First-principles data

We ran DFT (r2SCAN) on orthorhombic lithium superoxide and found that its energy above hull is 40 meV/atom, its cohesive energy is 3.41 eV/atom and its density is 2.41 g/cm³. We ran DFT (r2SCAN) on Ba3Sb2(PO4)4 in C2/c and found that its energy above hull is 0.0 meV/atom, its cohesive energy is 5.44 eV/atom, its density is 4.60 g/cm³ and its formation energy with spin-orbit coupling is -2.631 eV/atom. We ran r2SCAN+rVV10 on Ta2Se9 in P-1 and found that its energy above hull is 31 meV/atom, its cohesive energy is 4.25 eV/atom, its density is 6.27 g/cm³ and its formation energy with spin-orbit coupling is -0.519 eV/atom. When LaBiSe3 in Pnma is calculated with r2SCAN+rVV10, the energy above hull is 22 meV/atom, the cohesive energy is 4.35 eV/atom, the density is 7.12 g/cm³ and the formation energy with spin-orbit coupling is -1.317 eV/atom. When Na10CaSi12 in I-43m is calculated with DFT (r2SCAN), the energy above hull is 12 meV/atom, the cohesive energy is 3.10 eV/atom and the density is 1.93 g/cm³. We ran DFT (r2SCAN) on Dy2TiO5 in Pnma (remark: 4f levels left out) and found that its energy above hull is 0.0 meV/atom and its density is 7.04 g/cm³. When LiMgSeI in R3m is calculated with r2SCAN+rVV10, the energy above hull is 62 meV/atom, the cohesive energy is 3.26 eV/atom, the density is 3.46 g/cm³ and the formation energy with spin-orbit coupling is -1.349 eV/atom. When Ra2MoO3F4 in Cc is calculated with DFT (r2SCAN), the energy above hull is 0.0 meV/atom, the cohesive energy is 5.38 eV/atom, the density is 6.67 g/cm³ and the formation energy with spin-orbit coupling is -3.314 eV/atom.